| Compound | Space group | System | Method | Remark | Result |
|---|---|---|---|---|---|
| TiN(001)/WO3(−101) stack | - | - | r²SCAN+rVV10 | this method failed its lab check | ideal work of separation (W_sep) 1.18 J/m2; W_ad (capped at 2γ_metal) 1.18 J/m2; wetting angle 110 degrees |
| AgIn2AsS2 | I-4m2 | hole carriers | HSE06 + SOC | - | thermoelectric power at 600 K and a carrier density of 1e+18 cm⁻³ 618 uV/K; thermoelectric power at 600 K and a carrier density of 1e+19 cm⁻³ 421 uV/K; thermoelectric power at 600 K and a carrier density of 1e+20 cm⁻³ 235 uV/K; thermoelectric power at 600 K and a carrier density of 1e+21 cm⁻³ 94 uV/K |
| Rb3KAg2P2 | Pm | - | r²SCAN+rVV10 | - | ⟨q_Bader⟩(Rb) 0.72 e; ⟨q_Bader⟩(K) 0.76 e; ⟨q_Bader⟩(Ag) -0.21 e; ⟨q_Bader⟩(P) -1.25 e |
| AgFeF4 | Pmna | - | DFT-HSE06 | - | calculated bandgap energy 3.2 eV |
| AgAu2Sn3 | Pnma | - | DFT-r2SCAN | - | bulk resistivity times mean free path along the axis where the product is largest 22.8 ×10⁻¹⁶ Ω m² |
| Ni0.75Ge0.25O | Fm-3m | random alloy | r²SCAN+U | The cell didn't keep the structure that is given, since its atoms moved up to 1.4 Å from their sites and it was strained by 12%, so its values are those of a distorted form | enthalpy of mixing -14.7 meV atom⁻¹; Ω (regular solution model) -0.157 eV per shared site; volumetric mass density 5.99 g/cc; volume expansion relative to Vegard's rule 10.4 % |
| SrCa2Au2 | Cmc21 | - | DFT-r2SCAN | - | imaginary part of the interband dielectric function at 0.5 eV 61; imaginary part of the interband dielectric function at 0.75 eV 42; imaginary part of the interband dielectric function at 1 eV 39; imaginary part of the interband dielectric function at 1.25 eV 26; imaginary part of the interband dielectric function at 1.5 eV 18; imaginary part of the interband dielectric function at 2 eV 9.0 |
| Sc7Si2Te2 | Imm2 | - | r²SCAN+rVV10 | - | formation enthalpy -0.9 eV atom⁻¹ |
| hexagonal GaS(0001)/4H SiC(0001)A stack | - | - | r²SCAN+rVV10 | - | shortest distance across the interface 2.63 Å |
| Sc3MoN4 | P2/c | - | DFT-HSE06 | - | calculated E_g (direct) 1.45 eV |
| MgInSn4 | C2/m | - | DFT-r2SCAN | - | avg. Bader vol. (Mg) 8.5 Å³; avg. Bader vol. (In) 27.3 Å³; avg. Bader vol. (Sn) 30.8 Å³ |
| BaLaCoSe4 | I4mm | - | mBEEF | - | formation enthalpy -1.4 eV atom⁻¹ |